LDA predicts that elemental nitrogen (P63/mmc) (uniaxial strain ∥ [11-20]: +1.5%) has a lowest optical phonon at the zone centre (negative if imaginary) of -64.56 cm⁻¹.
HSE06 gives a substitutional N impurity at the O site (N_O) in BaSc2Si3O10 (P21/m) (4f position, fractional coordinates 0.46, 0.14, 0.17) (remark: further charges may be stable) a transition level above valence band (0/-1) of 2.47 eV and a transition level below conduction band (0/-1) of 4.37 eV.
derived from HSE06, and from the study of self-trapping (r2SCAN, with the carrier's self-interaction removed), with any spin-orbit correction gives the titanium tin oxide TiSnO4 (P21212) a calculated band gap, with any spin-orbit shift, less the depth of the self-trapped electron's level of 3.22 eV.
r2SCAN+rVV10 gives K3GeSe3 (C2/m) (at 300 K) a frequency below which heat is carried in 100 nm grains (50%) of 34 cm-1 and a frequency below which heat is carried in 100 nm grains (90%) of 121 cm-1.
vdW-DF-cx gives Nd2N (R-3m) (remark: 4f moments left out) a net moment of 0.23 μB per atom.
r2SCAN+rVV10 gives TiO(20-1) (C2/m) grown on CdSe(110) (F-43m) a shortest distance across of 2.59 Å and an interface dipole of -1.54 eV.
r2SCAN + SOC predicts that Cu2CdSnTeSe3 (Cm) (remark: The undoped crystal's own electrons and holes change the coefficient by 10 μV/K or more up to 10¹⁹ per cm³ at 300 K, up to 10²⁰ at 600 K and up to 10²⁰ at 900 K, and the second set's often at heavier doping and lower temperature too. Those values, of which some even have their sign reversed, hang on the gap, and on giving electrons and holes the same relaxation time. r2SCAN usually makes a gap too narrow. HSE06 gives these bands a gap of 0.53 eV) has a undoped Seebeck coefficient with scattering by density of states (300 K) of -67 μV/K, a undoped Seebeck coefficient with scattering by density of states (600 K) of -36 μV/K and a undoped Seebeck coefficient with scattering by density of states (900 K) of -26 μV/K.
r2SCAN with HSE06 band edges predicts that Ga on Ag's site in chalcopyrite AgGaS2 (I-42d) (remark: further charges may be stable) has an emission width at 300 K (hole capture at charge 0) of 0.44 eV.
r2SCAN+rVV10 predicts that the lanthanum palladium antimonide LaPdSb2 (P4/nmm) has a volume of 25.6 Å³ per atom.
r²SCAN gives Ta4NbMo (C2/m) an elastic constant (C11) of 299 GPa, an elastic constant (C12) of 166 GPa, an elastic constant (C13) of 159 GPa, an elastic constant (C22) of 305 GPa, an elastic constant (C23) of 155 GPa and an elastic constant (C33) of 298 GPa.
r²SCAN predicts that the lead hafnium selenide PbHfSe3 (Amm2) has a density of 7.138 g/cm³, a mean distance to the nearest neighbour of 2.618 Å, a lattice constant a of 5.203 Å, a lattice constant b of 7.316 Å, a lattice constant c of 7.610 Å and a mean distance from the Pb site to its 12 nearest neighbours of 3.700 Å.
r2SCAN+rVV10 predicts that intermetallic Sr2Ni (C2/m) has a layer net moment of 0.22 μB per formula unit, a layer thickness between outermost nuclei of 3.57 Å, a layer spacing in the crystal of 7.15 Å and a shortest contact between layers of 4.26 Å.